r2SCAN+rVV10 with HSE06 band edges gives P63mc BeO(11-20) on P42/mnm SnO2(100), fit 2 a band offset VBM(BeO) − VBM(SnO2) of -0.170 eV and a band offset CBM(BeO) − CBM(SnO2) of 6.57 eV.
r2SCAN+rVV10 with HSE06 band edges predicts that rhombohedral RbDyO2(10-11) on top of tetragonal AgInS2(110) (remark: 4f levels left out) has a band offset VBM(RbDyO2) − VBM(AgInS2) of -0.835 eV and a band offset CBM(RbDyO2) − CBM(AgInS2) of 2.75 eV.
r2SCAN+rVV10 with HSE06 band edges gives high-temperature BaSiO3(001) on top of rhombohedral RhF3(11-20) a band offset VBM(BaSiO3) − VBM(RhF3) of -0.404 eV and a band offset CBM(BaSiO3) − CBM(RhF3) of 2.85 eV.
r2SCAN+rVV10 with HSE06 band edges predicts that I222 Ag2BaSnSe4(001) on R-3c Ga2O3(01-12) has a band offset VBM(Ag2BaSnSe4) − VBM(Ga2O3) of 3.75 eV and a band offset CBM(Ag2BaSnSe4) − CBM(Ga2O3) of -0.01 eV.
r2SCAN+rVV10 with dielectric-dependent hybrid r2SCAN band edges predicts that tetragonal CuAlSe2(110) on top of tetragonal AlInP2(112) [zincblende (110)], lattice match 2 (remark: not checked against measurements) has a band offset VBM(CuAlSe2) − VBM(AlInP2) of 0.04 eV and a band offset CBM(CuAlSe2) − CBM(AlInP2) of 0.22 eV.
r2SCAN+rVV10 with HSE06 band edges gives cubic Ar(100) on top of rhombohedral AgInO2(01-12) a band offset VBM(Ar) − VBM(AgInO2) of -4.99 eV and a band offset CBM(Ar) − CBM(AgInO2) of 3.81 eV.
r2SCAN+rVV10 with HSE06 band edges predicts that P4/nmm BiOCl(001) on I4/mmm Ba2ZrO4(001) has a band offset VBM(BiOCl) − VBM(Ba2ZrO4) of -3.21 eV.
r2SCAN+rVV10 with HSE06 band edges gives cubic Ca3SnO(100) on top of orthorhombic GeSe(100) a band offset VBM(Ca3SnO) − VBM(GeSe) of 1.48 eV and a band offset CBM(Ca3SnO) − CBM(GeSe) of 0.39 eV.